Computed values

AlGa$_2$S$_2$Se$_2$ (P$\bar{3}$m1), element: S by r²SCAN, initial state alone => site-averaged S 2p3/2 BE (initial-state approximation) 159.78 eV, range of initial-state S 2p3/2 binding energies across sites 0.98 eV
Al$_2$Se$_2$Te$_2$Zn (C2), at 600 K by r²SCAN+rVV10 => κ$_{ph}$ ∥ a 3.5 W/(m K), lattice thermal conductivity along the b axis 3.3 W/(m K), phonon thermal conductivity parallel to c 3.3 W/(m K)
B$_2$Ti$_3$ (Cmmm) by r2SCAN meta-GGA => formation energy from the elements -0.60 eV per atom
KLiZnO2 (C2/m), at 300 K by r2SCAN meta-GGA => phonon frequency at which cumulative κ$_{lat}$ reaches 50% of the total 74 1/cm, phonon frequency at which cumulative κ$_{lat}$ reaches 90% of the total 166 1/cm
Tb$_3$Tl$_5$ (110) surface (Cmcm), Tl-terminated, with Tb beneath by r2SCAN meta-GGA => shift of the outer Tl atoms toward the vacuum, relative to the slab midplane -0.12 Å
GeO$_4$Ti (Cmmm), neutral vacancy on the Ti sublattice, Ti-rich by r2SCAN meta-GGA => total magnetic moment change ΔM 0.0 μ_B
BiNiSn$_6$ (C2/m) by r2SCAN meta-GGA => number of electrons in occupied 3d states per Ni atom 8.9, barycentre of the filled part of the Ni 3d band referenced to the Fermi energy -2.33 eV, number of electrons in occupied 5s states per Sn atom 1.6, barycentre of the filled part of the Sn 5s band referenced to the Fermi energy -7.00 eV, number of electrons in occupied 5p states per Sn atom 2.4, barycentre of the filled part of the Sn 5p band referenced to the Fermi energy -2.91 eV
As$_2$Cs$_4$PdS$_8$ (P$\bar{1}$) by r²SCAN+rVV10 => energy offset between the first and second valence bands 0.00 eV
YV2Sn2 (I4/mmm) by SevenNet-0 (machine-learned potential) => softest optical mode frequency at q = 0 (negative if unstable) -29.02 1/cm
rhombohedral indium(II) selenide by r²SCAN and r²SCAN+rVV10 => largest linear electro-optic coefficient 3.01 pm/V, largest product of the cubed refractive index and the Pockels coefficient 59.8 pm/V, largest electro-optic n³r normalised to the permittivity along the field 5.60 pm/V
GeMo$_6$Pt (Pm$\bar{3}$) by r2SCAN meta-GGA => EFG tensor eigenvalue V$_{zz}$ for Mo -4.92 ×10²¹ V/m², asymmetry parameter η of the Mo EFG tensor 0.26, magnitude of the Mo quadrupole coupling constant 2.62 MHz, highest pure quadrupole resonance frequency of molybdenum 0.776 MHz, EFG tensor eigenvalue V$_{zz}$ for Pt 0.00 ×10²¹ V/m², EFG tensor eigenvalue V$_{zz}$ for Ge 0.00 ×10²¹ V/m²
BeTe$_2$Zn (P$\bar{4}$m2) by HSE06 hybrid DFT => calculated minimum vertical gap between the valence and conduction bands 2.83 eV, calculated electronic band gap E$_g$ with SOC included 2.15 eV, theoretical density 5.36 g cm⁻³, decomposition energy ΔE$_d$ (compound minus competing phases) 26 meV per atom